When Sc$_6$AgGa$_5$ [Cmmm, No. 65] is calculated with r2SCAN, the 11 component of the elastic stiffness tensor in Voigt notation is 162 GPa, the 12 component of the elastic stiffness tensor in Voigt notation is 21.7 GPa, the 13 component of the elastic stiffness tensor in Voigt notation is 74.8 GPa, the 22 component of the elastic stiffness tensor in Voigt notation is 158 GPa, the 23 component of the elastic stiffness tensor in Voigt notation is 73.5 GPa and the 33 component of the elastic stiffness tensor in Voigt notation is 110 GPa.
When CuAuS$_4$ [P2/c, No. 13] is calculated with r2SCAN, the 44 component of the elastic stiffness tensor in Voigt notation is 31.5 GPa, the 55 component of the elastic stiffness tensor in Voigt notation is 45.3 GPa, the 66 component of the elastic stiffness tensor in Voigt notation is 35.0 GPa, the 15 component of the elastic stiffness tensor in Voigt notation is -6.2 GPa, the 25 component of the elastic stiffness tensor in Voigt notation is -2.3 GPa and the 35 component of the elastic stiffness tensor in Voigt notation is 13.3 GPa.
We ran r2SCAN on Ti$_6$CoBi$_2$ [P$\bar{6}$2m, No. 189] and found that its 11 component of the elastic stiffness tensor in Voigt notation is 180 GPa, its 12 component of the elastic stiffness tensor in Voigt notation is 91.3 GPa, its 13 component of the elastic stiffness tensor in Voigt notation is 65.3 GPa, its 33 component of the elastic stiffness tensor in Voigt notation is 161 GPa and its 44 component of the elastic stiffness tensor in Voigt notation is 67.7 GPa.
When C6H3Cl2OTl [P21/c] is calculated with r2SCAN+rVV10, the 44 component of the elastic stiffness tensor in Voigt notation is 7.4 GPa, the 55 component of the elastic stiffness tensor in Voigt notation is 6.6 GPa, the 66 component of the elastic stiffness tensor in Voigt notation is 4.4 GPa, the 15 component of the elastic stiffness tensor in Voigt notation is 0.3 GPa, the 25 component of the elastic stiffness tensor in Voigt notation is -0.4 GPa and the 35 component of the elastic stiffness tensor in Voigt notation is 1.4 GPa.
We ran r2SCAN on Y3Rh2Ga9 [Immm] and found that its 44 component of the elastic stiffness tensor in Voigt notation is 84.3 GPa, its 55 component of the elastic stiffness tensor in Voigt notation is 80.7 GPa and its 66 component of the elastic stiffness tensor in Voigt notation is 76.1 GPa.
We ran r2SCAN on Ta$_7$V$_6$ [R$\bar{3}$m, No. 166] and found that its 11 component of the elastic stiffness tensor in Voigt notation is 275 GPa, its 12 component of the elastic stiffness tensor in Voigt notation is 179 GPa, its 13 component of the elastic stiffness tensor in Voigt notation is 169 GPa, its 33 component of the elastic stiffness tensor in Voigt notation is 284 GPa, its 44 component of the elastic stiffness tensor in Voigt notation is 51.9 GPa and its 14 component of the elastic stiffness tensor in Voigt notation is -2.6 GPa.
When Mn$_2$VS$_4$ [P$\bar{1}$, No. 2] is calculated with r2SCAN, the 45 component of the elastic stiffness tensor in Voigt notation is -6.4 GPa, the 46 component of the elastic stiffness tensor in Voigt notation is 6.5 GPa and the 56 component of the elastic stiffness tensor in Voigt notation is 1.0 GPa.
We ran r2SCAN on Sm$_2$Zn(SO$_4$)$_2$(TeO$_3$)$_2$ [P$\bar{1}$, No. 2] and found that its 24 component of the elastic stiffness tensor in Voigt notation is -1.4 GPa, its 25 component of the elastic stiffness tensor in Voigt notation is -9.3 GPa, its 26 component of the elastic stiffness tensor in Voigt notation is -0.4 GPa, its 34 component of the elastic stiffness tensor in Voigt notation is 9.2 GPa, its 35 component of the elastic stiffness tensor in Voigt notation is -2.0 GPa and its 36 component of the elastic stiffness tensor in Voigt notation is 12.1 GPa.